Computed values

Crystal & Symmetry & System & Functional & Result \\
\hline
Sc$_{3}$Cu$_{8}$Ga & R3m & - & r²SCAN & shear modulus G 46.5 GPa; Young's modulus (Y) 124 GPa; ν 0.33; D$_{calc}$ 6.92 g/cc; bulk modulus (K) 121 GPa; universal elastic anisotropy index 0.19 \\
MgAgAs-type TiPtGe & - & uniaxial strain ε = +0.75% along [110] & DD-RSH-CAM & calculated min. direct gap 2.403 eV \\
CuCo(PO4)2 & P21/m & - & r2SCAN+U & V/N 11.9 Å³/atom \\
Mn$_{8}$CN & Fm$\bar{3}$m & - & SevenNet-l3i5 (machine-learned potential) & E$_{f}$ -0.05 eV/atom \\